{"compound": "melt-quenched amorphous Hf–Al–Mg–O (19.9 at.% Hf, 12.9 at.% Al, 4.1 at.% Mg and 63.2 at.% O)", "method": "r2SCAN", "remark": "a learned potential made the glass", "static relative permittivity": 13.937}
{"compound": "amorphous Ge33As23Se44", "method": "r2SCAN", "remark": "a learned potential made the glass", "static relative permittivity": 13.660}
{"compound": "melt-quenched amorphous Bi–Pb–O (28 at.% Bi, 15.1 at.% Pb and 57 at.% O)", "method": "r2SCAN", "remark": "a learned potential made the glass", "static relative permittivity": 25.8}
{"compound": "melt-quenched amorphous Al–Ge–O (19 at.% Al, 17.5 at.% Ge and 63.5 at.% O)", "method": "r2SCAN", "remark": "a learned potential made the glass", "static relative permittivity": 8.413}